formula, symmetry, theory, result
Rb₂NiAs₂, "Cmcm, no. 63", r²SCAN+rVV10, lowest Γ-point optical vibrational wavenumber 54 1/cm; top of the phonon spectrum at Γ with the LO–TO correction applied 332 1/cm
GaSe2, P-1, r²SCAN+D4, lowest Γ-point optical vibrational wavenumber 40 1/cm; top of the phonon spectrum at Γ with the LO–TO correction applied 315 1/cm; max. principal static dielectric constant ε_s 12.4
NiHf(BO₃)₂, "R3̄, no. 148", r²SCAN+U, lowest Γ-point optical vibrational wavenumber 160 1/cm
InGeTe₃, "P3̄1m, no. 162", r²SCAN+rVV10, lowest Γ-point optical vibrational wavenumber 34 1/cm; top of the phonon spectrum at Γ with the LO–TO correction applied 286 1/cm; max. principal static dielectric constant ε_s 22.3
SrNd₃Ni₂O₈, "Amm2, no. 38", r²SCAN+U, lowest Γ-point optical vibrational wavenumber -91 1/cm
LaGdCuO4, Pbcm, r²SCAN+U, lowest Γ-point optical vibrational wavenumber -54 1/cm
Cu₂BeSiTe₄, "I4̄, no. 82", r²SCAN+rVV10, lowest Γ-point optical vibrational wavenumber 63 1/cm; top of the phonon spectrum at Γ with the LO–TO correction applied 456 1/cm; dielectric factor 1/ε∞ − 1/ε0 in the Fröhlich coupling 0.00855